Formula & Symmetry & Case & Theory & Remark & Result \\
\hline
Sr2CoScO6 & C2/m & - & r2SCAN+U & - & energy above the convex hull 46 meV/atom; electronic DOS g(E_F) 0.28 per eV per atom; unenhanced Sommerfeld coefficient γ 6.7 mJ/(mol K²); calculated density 5.23 g/cm³ \\
amorphous Al62Y15Zr13La10 oxide & - & - & r2SCAN+rVV10 & a learned potential made the glass & phonon contribution to the entropy at 300 K 2.02 k_B per atom; phonon zero-point energy 79.1 meV/atom \\
NiIr2 & Pnma & - & r²SCAN & - & energy above the convex hull 71 meV/atom; cohesive energy (E_coh) 6.24 eV/atom; electronic DOS g(E_F) 1.13 per eV per atom; unenhanced Sommerfeld coefficient γ 8.01 mJ/(mol K²); calculated density 18.63 g/cm³; ΔH_f (incl. SOC) 0.040 eV/atom \\
Sr3EuRhO6 & No. 167 & - & r²SCAN & - & vibrational entropy at 50 K 18 J/(mol K); vibrational entropy at 100 K 69 J/(mol K); vibrational entropy at 200 K 176 J/(mol K); vibrational entropy at 298 K 262 J/(mol K); vibrational entropy at 600 K 436 J/(mol K); vibrational entropy at 1000 K 572 J/(mol K) \\
Ru2Te & No. 194 & - & PBEsol+DMFT & - & electronic heat capacity coefficient 8.964 mJ/(mol K²) \\
Y8Pd & No. 189 & -2.4% biaxial strain parallel to (0001) & PBEsol+DMFT & - & electronic heat capacity coefficient 27.261 mJ/(mol K²) \\
Y4ScIn3 & No. 166 & - & r²SCAN & - & energy above the convex hull 92 meV/atom; cohesive energy (E_coh) 3.93 eV/atom; electronic DOS g(E_F) 0.73 per eV per atom; unenhanced Sommerfeld coefficient γ 13.76 mJ/(mol K²); calculated density 5.68 g/cm³ \\
Nb4GaC2 & No. 63 & - & PBEsol+DMFT at 600 K with a fixed double counting & - & share of the density of states projected onto magnetic ions at the poorer gap edge in dynamical mean-field theory (0 if there is no gap or a wide band sets it) 0.00 %; electronic heat capacity coefficient by DMFT 8.078 mJ/(mol K²) \\
Ca3Ni4In2 & C2/m & - & r²SCAN & - & energy above the convex hull 72 meV/atom; cohesive energy (E_coh) 3.54 eV/atom; electronic DOS g(E_F) 0.68 per eV per atom; unenhanced Sommerfeld coefficient γ 14.40 mJ/(mol K²); calculated density 5.30 g/cm³ \\
VCo3In2 & No. 123 & - & r²SCAN & - & energy above the convex hull 102 meV/atom; cohesive energy (E_coh) 3.90 eV/atom; electronic DOS g(E_F) 0.56 per eV per atom; unenhanced Sommerfeld coefficient γ 7.92 mJ/(mol K²); calculated density 9.00 g/cm³ \\
Pb4HgSe5 & No. 139 & - & r2SCAN+rVV10 & - & energy above the convex hull 44 meV/atom; cohesive energy (E_coh) 3.21 eV/atom; electronic DOS g(E_F) 0.03 per eV per atom; unenhanced Sommerfeld coefficient γ 0.8 mJ/(mol K²); calculated density 8.46 g/cm³; ΔH_f (incl. SOC) -0.459 eV/atom \\
Ca3IrIn & Fmmm & - & r²SCAN & - & energy above the convex hull 57 meV/atom; cohesive energy (E_coh) 3.57 eV/atom; electronic DOS g(E_F) 0.56 per eV per atom; unenhanced Sommerfeld coefficient γ 6.65 mJ/(mol K²); calculated density 5.32 g/cm³; ΔH_f (incl. SOC) -0.399 eV/atom \\